Simulation summary

Pd6Ge2As (#189) by DFT-r2SCAN → energy above the ground-state hull 5 meV atom⁻¹, cohesive energy of the solid 4.39 eV atom⁻¹, density of states at the Fermi level 0.18 per eV per atom, bare Sommerfeld coefficient 3.78 mJ/(mol K²), D_calc 10.43 g/cc